Within r2SCAN+rVV10, Rb<sub>4</sub>LaCe<sub>3</sub>Te<sub>8</sub> [R-3m, #166] is found to have an E above hull of 0.0 meV/atom, a cohesive energy of 4.22 eV atom⁻¹, a mass density of 5.00 g/cm^3 and a formation energy with SOC of -1.677 eV atom⁻¹.